Computed values

We ran r²SCAN on La3Sb [P63/mmc] and found that its unit cell volume is 253.4 Å³ and its number of formula units Z is 2.

We ran optB86b-vdW on C15 Pd2Sr and found that its unit cell volume (24 atoms) is 481.8 Å³ and its volume per atom is 20.07 Å³.

We ran r²SCAN+U on Sb2O5 (antimonic oxide) [C2/c] and found that its unit cell volume is 322.8 Å³, its number of formula units Z is 4 and its volume per atom is 11.53 Å³.

We ran PET-MAD-S 1.6 (machine-learned potential) on Pd2CaSi2 [Fmmm] and found that its unit cell volume (Z = 4) is 347.7 Å³.

When zinc metasilicate ilmenite is calculated with GGA-PBEsol, the unit cell volume (hexagonal axes, 30 atoms) is 269.9 Å³ and the volume per atom is 8.996 Å³.

We ran MACE-MPA-0 (machine-learned potential) on MnFe3 [Pm-3m] and found that its unit cell volume is 43.91 Å³ and its number of formula units Z is 1.

When AuLa2 [Pnma] is calculated with r²SCAN, the unit cell volume (12 atoms) is 367.4 Å³ and the volume per atom is 30.62 Å³.

We ran PBE+D3(BJ) on Nb2Te3Se [P3m1] and found that its unit cell volume (6 atoms) is 142.3 Å³.

When AlCoCa2O5 [Ima2] is calculated with PBE+U, the unit cell volume (Z = 4) is 434.5 Å³ and the volume per atom is 12.07 Å³.

When Nb2CrS6 [C2/m] is calculated with r²SCAN+rVV10, the unit cell volume (18 atoms) is 356.6 Å³.

We ran PET-OMat-S+D3(BJ) (machine-learned potential) on chalcopyrite CuGaTe2 [I-42d] and found that its unit cell volume (Z = 4) is 431.1 Å³.

We ran GGA-PBEsol on rock-salt scandium monophosphide and found that its unit cell volume is 144.7 Å³ and its number of atoms in the cell is 8.

We ran r²SCAN+rVV10 on Tl2AgGdI6 [P-3] and found that its unit cell volume (Z = 1) is 401.6 Å³.

When Hg2GeTe4 [I-42m] is calculated with PET-OMAD-S (machine-learned potential), the unit cell volume (14 atoms) is 469.8 Å³.

When AlGa2NAs2 [Imm2] is calculated with MACE-MPA-0+D3(BJ) (machine-learned potential) (remark: doubtful: it relaxed to a cell whose proportions differ from the given one's by over 8%), the unit cell volume (12 atoms) is 214.7 Å³.

We ran r²SCAN on SrZn2Si2 [I4/mmm] and found that its unit cell volume is 190.1 Å³ and its number of atoms in the cell is 10.

We ran GGA-PBEsol on MgSe2 [R-3m] and found that its unit cell volume (hexagonal axes) is 220.7 Å³ and its number of atoms in the cell is 9.

We ran GGA-PBEsol on CdIrLa [P-62m] and found that its unit cell volume (9 atoms) is 199.8 Å³.

We ran RPBE on PtNi4Si3 [R3] and found that its unit cell volume (hexagonal axes) is 297.2 Å³, its number of formula units Z is 3 and its volume per atom is 12.38 Å³.

When Hf6Sb2As [P-62m] is calculated with r²SCAN, the unit cell volume (Z = 1) is 187.7 Å³ and the volume per atom is 20.85 Å³.

We ran PET-OMat-S (machine-learned potential) on FeLi2O3 [Cmc21] and found that its unit cell volume is 267.4 Å³ and its number of atoms in the cell is 24.

We ran r²SCAN+D3(BJ) on NbSe2H [R3m] and found that its unit cell volume (hexagonal axes) is 201.2 Å³ and its number of formula units Z is 3.

We ran r²SCAN on AgIr2P2Cl [P4/nmm] and found that its unit cell volume is 239.4 Å³, its number of atoms in the cell is 12 and its volume per atom is 19.95 Å³.

When AlRh2Ni2NaRbSi3 [P4mm] is calculated with r²SCAN+rVV10, the unit cell volume (Z = 1) is 182.5 Å³.